At the PBE level, Li<sub>2</sub>TaNbO<sub>6</sub> [R3] shows a unit cell volume (hexagonal axes) of 327.2 Å³ and a number of atoms in the cell of 30.
At the r²SCAN level, CdIr<sub>2</sub>Se<sub>4</sub> [Fd-3m] shows a volume of the unit cell of 1234 Å³ and a number of atoms in the cell of 56.
According to r²SCAN+rVV10, GaAl<sub>3</sub>Te<sub>6</sub> [P1] has a conventional cell volume of 317.5 Å³ and a number of formula units Z of 1.
At the r²SCAN level, PbSb2O6-type SrSb<sub>2</sub>O<sub>6</sub> [P-31m] shows a unit-cell volume of 131.0 Å³ and a number of atoms in the cell of 9.
According to r²SCAN, Cu<sub>11</sub>MnSiO<sub>4</sub>(PO<sub>4</sub>)<sub>3</sub> [Pm] has a conventional cell volume (32 atoms) of 370.9 Å³.
According to PET-OMat-S (machine-learned potential), In<sub>3</sub>GaTe<sub>2</sub>Se<sub>2</sub> [F222] has a conventional cell volume (32 atoms) of 975.1 Å³ and a volume per atom of 30.47 Å³.
According to PBE, Cs<sub>2</sub>ThCl<sub>6</sub> [P-3m1] has a unit-cell volume of 328.9 Å³ and a number of atoms in the cell of 9.
At the PET-OMat-S (machine-learned potential) level, In<sub>8</sub>P<sub>2</sub>As<sub>4</sub>BiSb [I-42m] shows a unit cell volume of 986.6 Å³ and a number of formula units Z of 2.